Calculated properties

| crystal | space group | theory | remark | result |
|---|---|---|---|---|
| Zr3Cu2AuAl3 intermetallic | No. 189 | HSE06 | - | volume of the unit cell 155.3 Å³; number of atoms in the cell 9 |
| Ru3CuAl4 intermetallic | No. 47 | r2SCAN | - | unit-cell volume 105.2 Å³; number of atoms in the cell 8; volume per atom 13.15 Å³ |
| Hg2GeS | R3m | r²SCAN+rVV10 | - | volume of the conventional unit cell (hexagonal axes, Z = 3) 304.6 Å³ |
| Lu2ScO2 (lutetium scandium oxide) | No. 139 | HSE06 | - | cell volume V 220.5 Å³; number of formula units Z 2 |
| C20H30MnN16O4S2 | P-1 | r²SCAN+rVV10 | - | unit cell volume 728.5 Å³; number of formula units Z 1 |
| ordered BaZr0.5Ti0.5Se3 | No. 225 | PBEsol | - | unit cell volume 1054 Å³; number of atoms in the cell 40 |
| fluorite-type cobalt disilicide | No. 225 | HSE06+D3 | - | unit cell volume (Z = 4) 143.5 Å³ |
| La3MgAl8 | P-4m2 | r2SCAN | - | unit cell volume 260.3 Å³; number of formula units Z 1; volume per atom 21.69 Å³ |
| Sr3InAlSi2 | Imm2 | r2SCAN | - | unit cell volume (Z = 2) 406.3 Å³ |
| CdZn3Te4 | I-42m | r2SCAN | - | unit cell volume 481.6 Å³; number of formula units Z 2 |
| GaB2N2As | No. 156 | rVV10 | - | unit cell volume 145.2 Å³; number of atoms in the cell 12 |
| AsSeI | No. 14 | r²SCAN-L | - | unit cell volume 393.2 Å³; number of atoms in the cell 12 |
| iron mononitride | No. 131 | r2SCAN | - | unit cell volume (Z = 6) 129.6 Å³; volume per atom 10.80 Å³ |
| LaCu3 intermetallic | No. 194 | BEEF-vdW | - | volume of the unit cell (8 atoms) 156.6 Å³ |
| CdBr3 (cadmium bromide) | No. 5 | r2SCAN | doubtful: it relaxed to a cell whose proportions differ from the given one's by over 8% | cell volume 569.6 Å³; number of atoms in the cell 16 |
| γ-lithium metaborate | - | r²SCAN0 | - | unit cell volume (Z = 4) 111.8 Å³; volume per atom 6.990 Å³ |
| ReAlPb intermetallic | No. 129 | r²SCAN-L | - | unit cell volume 117.5 Å³; number of formula units Z 2 |
| β1-Cu3Al | No. 225 | LDA | - | unit cell volume 186.3 Å³; number of formula units Z 4 |
| indium monotelluride | No. 225 | r²SCAN+rVV10 | - | unit cell volume (Z = 4) 237.2 Å³ |
| L12 Ni3Mn | No. 221 | MACE-MPA-0 (machine-learned potential) | - | unit cell volume 45.77 Å³; number of atoms in the cell 4; volume per atom 11.44 Å³ |
| Ta3NbC5 (tantalum niobium carbide) | No. 8 | r2SCAN | - | conventional cell volume (Z = 2) 218.0 Å³ |
| TiTc4Al intermetallic | No. 65 | r2SCAN | - | conventional cell volume (Z = 2) 171.1 Å³ |
| rubidium azide | No. 123 | PBEsol | - | unit cell volume (Z = 1) 76.81 Å³ |
| HfSi2O6 | No. 21 | PBEsol | - | volume of the conventional unit cell 305.1 Å³; number of formula units Z 2; volume per atom 16.95 Å³ |
| YRu2Zn3 intermetallic | No. 191 | r2SCAN | - | conventional cell volume (Z = 1) 98.25 Å³; volume per atom 16.37 Å³ |
| AlGeO3 | No. 162 | r2SCAN | - | cell volume 116.5 Å³; number of atoms in the cell 10; volume per atom 11.65 Å³ |
| C24H23NO5S | P1 | r²SCAN+rVV10 | - | volume of the unit cell (Z = 1) 508.7 Å³ |
| TmCuW2O8 (thulium copper tungsten oxide) | No. 13 | HSE06 | - | unit cell volume (24 atoms) 292.3 Å³ |
| GeSn4C | P3m1 | LAK | - | unit cell volume (6 atoms) 170.0 Å³ |
| CrBiTe2 (chromium bismuth telluride) | No. 166 | SevenNet-l3i5 (machine-learned potential) | - | volume of the unit cell (hexagonal axes) 354.7 Å³; number of formula units Z 3 |
| Hf4CN3 | No. 47 | r²SCAN-L | - | cell volume 94.31 Å³; number of atoms in the cell 8 |
| CoCu4O5 (cobalt copper oxide) | No. 156 | PBEsol | - | unit cell volume (20 atoms) 220.0 Å³; volume per atom 11.00 Å³ |